Calculated properties

Ruddlesden-Popper Ba2SnO4 [I4/mmm] by r2SCAN meta-GGA → optical permittivity ε_opt 3.99, ionic dielectric constant 13.4, optical index n 2.00, birefringence 0.027, normal-incidence reflectance below the band gap 0.111, high-frequency polarizability α_∞ 13.7 Å³ per formula unit
orthorhombic KBF4 by HSE06 hybrid DFT → optical permittivity ε_opt 1.79, optical index n 1.34, birefringence 0.002, normal-incidence reflectance below the band gap 0.021, high-frequency polarizability α_∞ 4.01 Å³ per formula unit; vs experimental value: refractive index 1.3 (avogadrite, at 589 nm), size of the birefringence 0.001
V2Sb(PO4)3 [C2/c] by HSE06 hybrid DFT → optical permittivity ε_opt 3.47, optical index n 1.86, birefringence 0.114, normal-incidence reflectance below the band gap 0.091, high-frequency polarizability α_∞ 25.0 Å³ per formula unit
tetragonal Ag3SbS4 [I-42m, tetragonal] by r2SCAN meta-GGA → optical permittivity ε_opt 8.63, ionic dielectric constant 2.71, optical index n 2.94, birefringence 0.042, normal-incidence reflectance below the band gap 0.242, high-frequency polarizability α_∞ 33.3 Å³ per formula unit
orthorhombic Ba2OBr2 [Ibam, orthorhombic] by HSE06 hybrid DFT → optical permittivity ε_opt 3.23, optical index n 1.80, birefringence 0.023, normal-incidence reflectance below the band gap 0.081, high-frequency polarizability α_∞ 15.7 Å³ per formula unit
monoclinic LiGeTaO5 [P2_1/c, monoclinic] by HSE06 hybrid DFT → optical permittivity ε_opt 3.46, optical index n 1.86, birefringence 0.094, normal-incidence reflectance below the band gap 0.090, high-frequency polarizability α_∞ 10.8 Å³ per formula unit
delta-SrSiO3 by r2SCAN meta-GGA → optical permittivity ε_opt 2.73, ionic dielectric constant 5.24, optical index n 1.65, birefringence 0.027, normal-incidence reflectance below the band gap 0.060, high-frequency polarizability α_∞ 6.19 Å³ per formula unit; vs experimental value: SrSiO3 (monoclinic): refractive index 1.599 (at 589 nm, smaller of two listed indices)
orthorhombic CsAgNpS3 [Cmcm, orthorhombic] by HSE06 hybrid DFT → optical permittivity ε_opt 5.40, optical index n 2.32, birefringence 0.487, normal-incidence reflectance below the band gap 0.159, high-frequency polarizability α_∞ 23.0 Å³ per formula unit
monoclinic Ca2CoWO6 [P2_1/c, monoclinic] by HSE06 hybrid DFT → optical permittivity ε_opt 4.39, optical index n 2.10, birefringence 0.031, normal-incidence reflectance below the band gap 0.125, high-frequency polarizability α_∞ 14.8 Å³ per formula unit
monoclinic Ba2CrO5 [C2/m, monoclinic] by r²SCAN0 → optical permittivity ε_opt 3.22, lowest optical phonon frequency ω_opt(Γ) 48 cm⁻¹, ω_max(Γ) with LO–TO splitting 1034 cm⁻¹
rhombohedral KRuF6 [R-3m, rhombohedral] by r²SCAN and HSE06 (remark: has imaginary modes) → optical permittivity ε_opt 2.31, optical index n 1.52, birefringence 0.029, normal-incidence reflectance below the band gap 0.043, high-frequency polarizability α_∞ 8.66 Å³ per formula unit, maximum polar-mode LO frequency ω_LO 712 cm⁻¹
trigonal TaNbVO6 [P-31c, trigonal] by r²SCAN+U and HSE06 → optical permittivity ε_opt 7.25, ionic dielectric constant 164, optical index n 2.69, birefringence 0.195, normal-incidence reflectance below the band gap 0.210, high-frequency polarizability α_∞ 16.2 Å³ per formula unit